| Formula | Symmetry | Functional | Result |
|---|---|---|---|
| NiAs-type FeSb | - | r²SCAN | ωp 2.36 eV; √⟨v_F²⟩ 2.77 ×10⁵ m/s; ρλ 26.8 ×10⁻¹⁶ Ω m²; ħω_p,min 2.16 eV; largest intraband plasma frequency 2.45 eV; product of bulk resistivity and mean free path (ρ0λ) along the optimal axis 25.2 ×10⁻¹⁶ Ω m² |
| Y4AsP2S | P2/m | r²SCAN | ωp 3.99 eV; √⟨v_F²⟩ 8.29 ×10⁵ m/s; ρλ 25.7 ×10⁻¹⁶ Ω m²; ħω_p,min 3.94 eV; largest intraband plasma frequency 4.03 eV; product of bulk resistivity and mean free path (ρ0λ) along the optimal axis 25.3 ×10⁻¹⁶ Ω m² |
| Hf-Ni-Ga compound Hf6NiGa2 | P-62m | r²SCAN | ωp 3.93 eV; √⟨v_F²⟩ 3.68 ×10⁵ m/s; ρλ 12.8 ×10⁻¹⁶ Ω m²; ħω_p,min 2.02 eV; largest intraband plasma frequency 6.17 eV; product of bulk resistivity and mean free path (ρ0λ) along the optimal axis 5.61 ×10⁻¹⁶ Ω m² |
| barium indium bismuth antimonide (Ba2InBiSb) | P21/m | r2SCAN+rVV10 | ωp 2.54 eV; √⟨v_F²⟩ 7.33 ×10⁵ m/s; ρλ 63.6 ×10⁻¹⁶ Ω m²; ħω_p,min 0.66 eV; largest intraband plasma frequency 4.27 eV; product of bulk resistivity and mean free path (ρ0λ) along the optimal axis 23.9 ×10⁻¹⁶ Ω m² |
| PdAu2Sn2 | C2/c | r²SCAN | ωp 5.44 eV; √⟨v_F²⟩ 8.69 ×10⁵ m/s; ρλ 15.2 ×10⁻¹⁶ Ω m²; ħω_p,min 4.81 eV; largest intraband plasma frequency 6.14 eV; product of bulk resistivity and mean free path (ρ0λ) along the optimal axis 12.3 ×10⁻¹⁶ Ω m² |
| yttrium cobalt telluride (Y5Co2Te2) | Cmcm | r2SCAN+rVV10 | ωp 2.01 eV; √⟨v_F²⟩ 2.44 ×10⁵ m/s; ρλ 31.8 ×10⁻¹⁶ Ω m²; ħω_p,min 1.45 eV; largest intraband plasma frequency 2.60 eV; product of bulk resistivity and mean free path (ρ0λ) along the optimal axis 19.7 ×10⁻¹⁶ Ω m² |
| Ti-Ta-Sn compound Ti12TaSn3 | Pmmm | r²SCAN | ωp 2.01 eV; √⟨v_F²⟩ 1.71 ×10⁵ m/s; ρλ 23.1 ×10⁻¹⁶ Ω m²; ħω_p,min 1.65 eV; largest intraband plasma frequency 2.37 eV; product of bulk resistivity and mean free path (ρ0λ) along the optimal axis 17.6 ×10⁻¹⁶ Ω m² |
| In-Bi compound InBi | P63/m | r2SCAN+rVV10 | ωp 4.38 eV; √⟨v_F²⟩ 6.91 ×10⁵ m/s; ρλ 18.8 ×10⁻¹⁶ Ω m²; ħω_p,min 4.22 eV; largest intraband plasma frequency 4.67 eV; product of bulk resistivity and mean free path (ρ0λ) along the optimal axis 16.2 ×10⁻¹⁶ Ω m² |
| SmRu3B2 | P6/mmm | r²SCAN | ωp 4.48 eV; √⟨v_F²⟩ 4.17 ×10⁵ m/s; ρλ 11.2 ×10⁻¹⁶ Ω m²; ħω_p,min 4.05 eV; largest intraband plasma frequency 5.24 eV; product of bulk resistivity and mean free path (ρ0λ) along the optimal axis 9.20 ×10⁻¹⁶ Ω m² |
| TiRh4Ga3 | P4/mmm | r²SCAN | ωp 3.77 eV; √⟨v_F²⟩ 4.28 ×10⁵ m/s; ρλ 15.9 ×10⁻¹⁶ Ω m²; ħω_p,min 2.81 eV; largest intraband plasma frequency 5.18 eV; product of bulk resistivity and mean free path (ρ0λ) along the optimal axis 8.86 ×10⁻¹⁶ Ω m² |
| Lu-Pt compound Lu2Pt | Pnma | r²SCAN | ωp 2.43 eV; √⟨v_F²⟩ 2.57 ×10⁵ m/s; ρλ 22.7 ×10⁻¹⁶ Ω m²; ħω_p,min 1.71 eV; largest intraband plasma frequency 3.01 eV; product of bulk resistivity and mean free path (ρ0λ) along the optimal axis 15.4 ×10⁻¹⁶ Ω m² |
| barium thallium bromide (Ba3TlBr) | P21/m | r2SCAN+rVV10 | ωp 1.79 eV; √⟨v_F²⟩ 3.21 ×10⁵ m/s; ρλ 53.3 ×10⁻¹⁶ Ω m²; ħω_p,min 0.98 eV; largest intraband plasma frequency 2.58 eV; product of bulk resistivity and mean free path (ρ0λ) along the optimal axis 28.0 ×10⁻¹⁶ Ω m² |
| Pu-Al compound PuAl3 | Pm-3m | r²SCAN | ωp 1.95 eV; √⟨v_F²⟩ 1.88 ×10⁵ m/s; ρλ 29.3 ×10⁻¹⁶ Ω m² |
| Ti-W compound Ti4W | P21/m | r²SCAN | ωp 2.32 eV; √⟨v_F²⟩ 1.69 ×10⁵ m/s; ρλ 17.1 ×10⁻¹⁶ Ω m²; ħω_p,min 2.21 eV; largest intraband plasma frequency 2.40 eV; product of bulk resistivity and mean free path (ρ0λ) along the optimal axis 15.3 ×10⁻¹⁶ Ω m² |
| Y-Zn-Al compound YZnAl3 | I4mm | r²SCAN | ωp 3.89 eV; √⟨v_F²⟩ 5.77 ×10⁵ m/s; ρλ 20.1 ×10⁻¹⁶ Ω m²; ħω_p,min 3.81 eV; largest intraband plasma frequency 3.93 eV; product of bulk resistivity and mean free path (ρ0λ) along the optimal axis 19.8 ×10⁻¹⁶ Ω m² |
| Ta-Co-Pd compound TaCoPd2 | Amm2 | r²SCAN | ωp 1.95 eV; √⟨v_F²⟩ 2.10 ×10⁵ m/s; ρλ 30.9 ×10⁻¹⁶ Ω m²; ħω_p,min 1.54 eV; largest intraband plasma frequency 2.35 eV; product of bulk resistivity and mean free path (ρ0λ) along the optimal axis 20.3 ×10⁻¹⁶ Ω m² |
| Sc-Co-Rh-Zn compound Sc4CoRh2Zn | R-3m | r²SCAN | ωp 2.77 eV; √⟨v_F²⟩ 3.67 ×10⁵ m/s; ρλ 25.0 ×10⁻¹⁶ Ω m²; ħω_p,min 2.41 eV; largest intraband plasma frequency 2.94 eV; product of bulk resistivity and mean free path (ρ0λ) along the optimal axis 22.3 ×10⁻¹⁶ Ω m² |
| scandium silicide (ScSi3) | Cmcm | r²SCAN | ωp 5.34 eV; √⟨v_F²⟩ 7.71 ×10⁵ m/s; ρλ 14.0 ×10⁻¹⁶ Ω m²; ħω_p,min 3.52 eV; largest intraband plasma frequency 6.13 eV; product of bulk resistivity and mean free path (ρ0λ) along the optimal axis 10.9 ×10⁻¹⁶ Ω m² |
| Sc-Hf-Co compound Sc5HfCo6 | Cmmm | r²SCAN | ωp 4.39 eV; √⟨v_F²⟩ 5.69 ×10⁵ m/s; ρλ 15.1 ×10⁻¹⁶ Ω m²; ħω_p,min 4.27 eV; largest intraband plasma frequency 4.53 eV; product of bulk resistivity and mean free path (ρ0λ) along the optimal axis 14.0 ×10⁻¹⁶ Ω m² |
| Ni-Bi compound NiBi3 | P21/m | r2SCAN+rVV10 | ωp 5.19 eV; √⟨v_F²⟩ 7.86 ×10⁵ m/s; ρλ 15.2 ×10⁻¹⁶ Ω m²; ħω_p,min 3.56 eV; largest intraband plasma frequency 6.59 eV; product of bulk resistivity and mean free path (ρ0λ) along the optimal axis 9.56 ×10⁻¹⁶ Ω m² |
| La-Ru compound La4Ru3 | C2/m | r²SCAN | ωp 2.00 eV; √⟨v_F²⟩ 2.66 ×10⁵ m/s; ρλ 35.7 ×10⁻¹⁶ Ω m²; ħω_p,min 1.35 eV; largest intraband plasma frequency 2.32 eV; product of bulk resistivity and mean free path (ρ0λ) along the optimal axis 26.7 ×10⁻¹⁶ Ω m² |
| Ca-Ni-Sn compound Ca2NiSn3 | Cm | r²SCAN | ωp 3.25 eV; √⟨v_F²⟩ 4.13 ×10⁵ m/s; ρλ 20.8 ×10⁻¹⁶ Ω m²; ħω_p,min 3.05 eV; largest intraband plasma frequency 3.50 eV; product of bulk resistivity and mean free path (ρ0λ) along the optimal axis 18.0 ×10⁻¹⁶ Ω m² |
| Ti3WMo2B4 | Amm2 | r²SCAN | ωp 3.91 eV; √⟨v_F²⟩ 4.41 ×10⁵ m/s; ρλ 14.7 ×10⁻¹⁶ Ω m²; ħω_p,min 3.04 eV; largest intraband plasma frequency 5.23 eV; product of bulk resistivity and mean free path (ρ0λ) along the optimal axis 8.38 ×10⁻¹⁶ Ω m² |
| Zr-Cu-Al compound Zr3Cu4Al2 | C2/m | r²SCAN | ωp 2.96 eV; √⟨v_F²⟩ 2.83 ×10⁵ m/s; ρλ 17.5 ×10⁻¹⁶ Ω m²; ħω_p,min 2.39 eV; largest intraband plasma frequency 3.51 eV; product of bulk resistivity and mean free path (ρ0λ) along the optimal axis 12.4 ×10⁻¹⁶ Ω m² |